Calculated properties

According to SG4, Li₃SeH (space group Pm3̄m) (-0.5% biaxial strain in the (111) plane) has a strain-induced change in total energy of 0.327 meV/atom and a mean in-plane stress σ∥ (positive = tensile) of -0.555 GPa.
According to mBEEF, SiO₂ (space group Cc) (+1.6% biaxial strain in the (010) plane, other dimensions held) has a strain-induced change in total energy of 1.671 meV/atom and a mean in-plane stress σ∥ (positive = tensile) of 1.517 GPa.
At the MEAM (force field) level, Pt7Cu (space group Fm-3m) (+2% uniaxial strain along [111]) shows a strain-induced change in total energy of 3.609 meV/atom and a uniaxial stress σ (positive in tension) of 3.871 GPa.
At the PET-OMAD-S (machine-learned potential) level, Au₂Nb₃ (space group I4/mmm) (-3% uniaxial strain along [001]) shows a strain-induced change in total energy of 9.949 meV/atom and a uniaxial stress σ (positive in tension) of -6.352 GPa.
At the PET-OMAD-S (machine-learned potential) level, hexagonal HfB₂ (+1.5% uniaxial strain along [11-20]) shows a strain-induced change in total energy of 3.455 meV/atom and a uniaxial stress σ (positive in tension) of 7.521 GPa.
According to PET-MAD-S 1.6 (machine-learned potential), In2ZrF6 (space group C2/m) (+1% uniaxial strain along [100]) has a strain-induced change in total energy of 0.212 meV/atom and a uniaxial stress σ (positive in tension) of 0.339 GPa.
According to PBEsol, ordered Ni₃Si₀.₅Ge₀.₅ (space group P4/mmm) (-2% uniaxial strain along [100]) has a strain-induced change in total energy of 3.107 meV/atom and a uniaxial stress σ (positive in tension) of -4.127 GPa.
At the PET-OMat-S (machine-learned potential) level, Li₂HCl (space group R3̄m) (+2% biaxial strain in the (0001) plane) shows a strain-induced change in total energy of 2.526 meV/atom and a mean in-plane stress σ∥ (positive = tensile) of 1.528 GPa.